DFT results

We ran r2SCAN+U with independent particles and HSE06's gap, at long wavelengths on rhombohedral InNi2O6Sb in R3, rhombohedral (gap: HSE06, wavelength: 589, thickness: 500) and found that its independent-particle refractive index in the long-wavelength limit is 2.034 and its static birefringence Δn (IPA) is 0.026.
We ran r2SCAN+rVV10 with independent particles and HSE06's gap, at long wavelengths on triclinic As4Ge5P25 in P-1, triclinic (gap: HSE06, wavelength: 589, thickness: 500) and found that its independent-particle refractive index in the long-wavelength limit is 3.33 and its static birefringence Δn (IPA) is 0.452.
We ran r2SCAN+rVV10 with independent particles and HSE06's gap, at long wavelengths on tetragonal MgPb4S4Se in I4/m, tetragonal (gap: HSE06, wavelength: 589, thickness: 500) and found that its independent-particle refractive index in the long-wavelength limit is 3.34 and its static birefringence Δn (IPA) is 0.020.
We ran r2SCAN with independent particles and HSE06's gap, at long wavelengths on TiPo3O8 in Ia-3 (gap: HSE06, wavelength: 589, thickness: 500) and found that its independent-particle refractive index in the long-wavelength limit is 2.37 and its static birefringence Δn (IPA) is 0.000.
We ran r2SCAN+U with independent particles and r2SCAN+U's gap, at long wavelengths on triclinic FeTiO3 (iron(II) titanate) in P-1, triclinic (gap: own, wavelength: 589, thickness: 500) and found that its independent-particle refractive index in the long-wavelength limit is 2.393 and its static birefringence Δn (IPA) is 0.152. Experimentally, FeTiO3 (ilmenite, R-3) has a refractive index of 2.7 (at 589 nm, in the basal plane).